Computed values

1. Ba4In6O13 (space group Iba2): r2SCAN (remark: signs depend on the cell's orientation) electro-optic tensor element r23 1.59 pm/V, electro-optic tensor element r42 0.99 pm/V, electro-optic tensor element r33 -0.79 pm/V, electro-optic tensor element r51 0.44 pm/V, electro-optic tensor element r13 0.39 pm/V
2. K2AgPbF8 (space group P-1): r2SCAN magnitude of the spin contribution to the silver magnetic moment in the presence of SOC 0.53 Bohr magnetons, total spin moment M_spin with spin–orbit coupling (SOC) 0.99 μB per formula unit